Calculated properties

Q: What does r²SCAN give for tetragonal ordered Y$_3$In$_{0.5}$Al$_{0.5}$ (P4/mmm)?
A: The intraband plasma frequency is 2.59 eV, the root-mean-square Fermi velocity is 3.28 ×10⁵ m/s, the product of resistivity and mean free path is 26.5 ×10⁻¹⁶ Ω m², the lowest free-carrier plasma energy is 2.58 eV, the maximum Drude plasma frequency is 2.60 eV and the best-axis ρλ is 26.0 ×10⁻¹⁶ Ω m².